First-principles data

Compound	Space group	System	Theory	Remark	Result
Mg3TeO5	#2	-	the learned potential PET-MAD, at its own relaxed structure and not DFT's	-	volume V after geometry optimisation with a machine-learned force field 11.63 Å3/atom; E_f (MLIP energies, MLIP-relaxed geometries) -2.256 eV per atom; energy relative to competing phases from a machine-learning potential at its own optimized geometries 127 meV per atom
Ti3OsIr	#12	-	PBEsol	-	bulk modulus K 227 GPa
LaHf2Ga2	I4/mmm	-	HSE06	-	formation enthalpy -0.41 eV per atom
TiTeSe4	P2/m	-	HSE06	-	calculated bandgap 0.53 eV
RbH5	#12	-	r2SCAN shifted to the HSE06 gap	-	lowest photon energy with direct absorption coefficient α_dir ≥ 1 μm⁻¹ 3.62 eV; calculated optical absorption onset relative to Eg 0.35 eV; lowest photon energy with direct absorption coefficient α_dir ≥ 10 μm⁻¹ 3.73 eV; α_dir(589 nm) 0.00 per μm; ideal PCE at 0.5 μm absorber thickness (direct transitions only) 0.7 %
CrCm2N4	#62	-	r²SCAN	-	Cr–N nearest-neighbor distance 1.71 Å; closest curium–nitrogen separation 2.33 Å
SrRhPt	#74	(001) slab, half a layer of Pt termination above Sr	r²SCAN	-	perpendicular relaxation of the outermost platinum atoms away from the slab's central plane -0.22 Å
Mg4Pd5Zn	#123	-	r²SCAN	-	ωp 6.38 eV; √⟨v_F²⟩ 8.86 ×10⁵ m/s; λ × ρ0 12.2 ×10⁻¹⁶ Ω m²; lowest free-carrier plasma energy 5.88 eV; ωp,max 7.27 eV; figure of merit ρλ along the optimal transport axis 10.7 ×10⁻¹⁶ Ω m²
KAgMgF4	#107	-	r²SCAN	-	calculated smallest direct gap 3.65 eV
Te3Se4	#12	-	r2SCAN+rVV10	has imaginary modes; without LO-TO splitting	highest phonon wavenumber at q = 0 (without LO–TO splitting) 211 cm-1
LiV3Co4Sb4	#121	-	r²SCAN	-	CBM effective mass 1.00 m_e
topaz (Al2SiO4F2)	-	(110) slab, half a layer of O termination above Al, O, O, SiF2, AlO, AlO, SiF2, O, O, Al, 2 O and Al, from the bulk band edges	HSE06	-	surface ionization energy 9.01 eV
CoAlCl6	#5	-	r2SCAN+U+rVV10	-	in-plane conduction-band effective mass 8.6 m_e; electron DOS mass mde 11 m_e; conduction-band effective DOS at 300 K 9.2e+20 per cm³; energy separation to the next conduction band 0.04 eV; hole effective mass 2.9 m_e; in-plane hole effective mass 3.5 m_e
GeSiN2O	#8	under biaxial strain of +1.5% in the (001) plane	HSE06+BSE	-	binding energy of the first direct exciton 0.507 eV; photon energy of the first optically allowed exciton resonance 4.793 eV; n_BSE(589 nm) 2.001
cubic double perovskite Ba2ScTaO6	-	Ba vacancy (V_Ba), Δμ at the growth limit of lowest defect ΔHf	r2SCAN with HSE06 band edges	further charges may be stable	defect formation energy at the valence band maximum (q = +2) 3.92 eV; defect formation energy at the valence band maximum (q = 0) 4.46 eV; defect formation energy at the valence band maximum (q = -1) 4.52 eV; defect formation energy at the valence band maximum (q = -2) 5.09 eV
Lu2Sn4O7	#4	-	r2SCAN with independent particles and HSE06's gap, at 589 nm	-	double refraction at 589 nm (if that is longer than the direct-gap wavelength) 0.089; n at 589 nm (for ħω < direct Eg) 2.53